DFT results

Formula  Symmetry  Functional  Remark  Mean electron effective mass [electron masses]
YHBr2  P63/mmc  rSCAN  -  1.04
ZnBeSe2  Pmn21  r²SCAN  -  0.22
Cs2SeF4Cl2  I4/m  GGA-PBEsol  doubtful  2.01
GdDyS2Br2  Pmm2  r2SCAN+rVV10  -  6.70